Calculated properties

With r²SCAN, we obtain for Ag₃TiF₇ [R3m, no. 160] (remark: signs depend on the cell's orientation) a second-harmonic coefficient (d33) of -2.67 pm/V, a second-harmonic coefficient (d31) of -0.63 pm/V and a second-harmonic coefficient (d22) of -0.58 pm/V.

With r²SCAN, we obtain for Tl₃VO₄ [Imm2, no. 44] (remark: signs depend on the cell's orientation) a second-harmonic coefficient (d32) of 4.55 pm/V, a second-harmonic coefficient (d31) of -2.53 pm/V and a second-harmonic coefficient (d33) of 1.04 pm/V.

With r²SCAN, we obtain for BiB₂O₄(OH) [P3₁, no. 144] (remark: signs depend on the cell's orientation) a second-harmonic coefficient (d22) of -2.83 pm/V, a second-harmonic coefficient (d33) of 2.01 pm/V, a second-harmonic coefficient (d11) of 1.28 pm/V and a second-harmonic coefficient (d31) of 1.19 pm/V.

Calculations on melilite-type Ba₂MgGe₂O₇ with r²SCAN (remark: signs depend on the cell's orientation) yield a second-harmonic coefficient (d14) of 0.05 pm/V.

With r²SCAN, we obtain for Ag₂GaAlSe₄ [I4̄, no. 82] (remark: signs depend on the cell's orientation) a second-harmonic coefficient (d14) of 24.9 pm/V and a second-harmonic coefficient (d31) of -8.18 pm/V.

With r²SCAN, we obtain for MgZn2BeO4 [I-42m] (remark: signs depend on the cell's orientation) a second-harmonic coefficient (d14) of 2.16 pm/V.

With r²SCAN, we obtain for C₅H₄MgN₂O₅ [P2₁, no. 4] (remark: signs depend on the cell's orientation) a second-harmonic coefficient (d23) of -1.15 pm/V, a second-harmonic coefficient (d14) of 1.08 pm/V, a second-harmonic coefficient (d16) of 0.67 pm/V and a second-harmonic coefficient (d22) of -0.55 pm/V.

With r²SCAN, we obtain for ZnSe [R3m] (remark: signs depend on the cell's orientation) a second-harmonic coefficient (d33) of 25.8 pm/V, a second-harmonic coefficient (d31) of -12.1 pm/V and a second-harmonic coefficient (d22) of -6.33 pm/V.

Calculations on BeSnN₂ [Pna2₁, no. 33] with r²SCAN (remark: signs depend on the cell's orientation) yield a second-harmonic coefficient (d32) of 2.94 pm/V, a second-harmonic coefficient (d31) of -1.61 pm/V and a second-harmonic coefficient (d33) of -0.19 pm/V.

Calculations on ZnGaAlTe₄ [I4̄, no. 82] with r²SCAN (remark: signs depend on the cell's orientation) yield a second-harmonic coefficient (d14) of 65.6 pm/V and a second-harmonic coefficient (d31) of -8.26 pm/V.

With r²SCAN, we obtain for Cu₂B₂Se₃S [C2, no. 5] (remark: signs depend on the cell's orientation) a second-harmonic coefficient (d23) of 9.67 pm/V, a second-harmonic coefficient (d14) of 9.37 pm/V, a second-harmonic coefficient (d16) of -9.10 pm/V and a second-harmonic coefficient (d22) of 0.74 pm/V.

Calculations on RbZnP₃O₉ [R32, no. 155] with r²SCAN (remark: signs depend on the cell's orientation) yield a second-harmonic coefficient (d11) of -0.41 pm/V.